DFT results

Compound & Symmetry & Theory & Cell volume V [Å³] & Number of atoms in the cell \\
\hline
SnSiGe2O8 & C2 & DFT (PBEsol) & 367.5 & 24 \\